Simulation summary

1. wurtzite BP (P63mc, #186), at 2 GPa: PBE+D3 hole eff. mass (directional harmonic avg.) 0.371 m_0
2. Na2TeO4 (Pbam): r2SCAN meta-GGA optical permittivity ε_opt 3.04, wavenumber of the lowest optical phonon at the Γ point 82 cm^-1, max. Gamma-point phonon frequency (incl. LO/TO splitting) 811 cm^-1, ω_min of the polar optical modes 89 cm^-1, static birefringence 1.69